Computed values

## CrRh4 (I4/m, tetragonal)
PBEsol+DMFT results
largest long-lived d-shell local moment in the paramagnetic state: 1.354 Bohr magnetons
maximum equal-time d-shell moment: 2.510 Bohr magnetons
quasiparticle mass enhancement: 1.698

## Mg2RuCoSb2 (C2/c, monoclinic), Fe substituting for Co (Fe_{Co}), sublattice concentration 1/4
PBEsol+DMFT results
largest long-lived d-shell local moment in the paramagnetic state: 1.932 Bohr magnetons
maximum equal-time d-shell moment: 2.355 Bohr magnetons

## Ti2TaC (P63/mmc)
PBEsol+DMFT results
largest long-lived d-shell local moment in the paramagnetic state: 0.071 Bohr magnetons
maximum equal-time d-shell moment: 1.547 Bohr magnetons
quasiparticle mass enhancement: 1.073

## Zr3NiO (Cmcm, orthorhombic), +0.75% equibiaxial strain in (010)
PBEsol+DMFT results
largest long-lived d-shell local moment in the paramagnetic state: 0.040 Bohr magnetons
maximum equal-time d-shell moment: 1.058 Bohr magnetons
quasiparticle mass enhancement: 1.057